Calculated properties

When Cd2Hg2STe3 (P3m1) is calculated with SevenNet-0 (machine-learned potential), the volume of the conventional unit cell is 273.6 Å³, the number of formula units Z is 1 and the volume per atom is 34.20 Å³.

When PbSSeSn (R3m) is calculated with WC, the conventional cell volume (hexagonal axes, 12 atoms) is 400.0 Å³ and the volume per atom is 33.34 Å³.

When In2AsSb (P-4m2) is calculated with revPBE, the volume of the conventional unit cell is 133.9 Å³ and the number of formula units Z is 1.

When CuO4RhZn (Imma) is calculated with r2SCAN+U, the unit cell volume (28 atoms) is 304.1 Å³.

We ran DFT (r2SCAN) on RbKSrBr4 (Imma) and found that its volume of the unit cell (28 atoms) is 1240 Å³.

When Na2O6Si2Zn (C2/c) is calculated with DFT (r2SCAN), the unit cell volume (Z = 4) is 578.2 Å³.

We ran r2SCAN+rVV10 on CuPdRbSe5 (P2_1/m) and found that its cell volume V (16 atoms) is 400.5 Å³.

We ran hybrid DFT (HSE06) on NbTa2V3 (R-3m) and found that its unit cell volume (hexagonal axes, 18 atoms) is 281.5 Å³.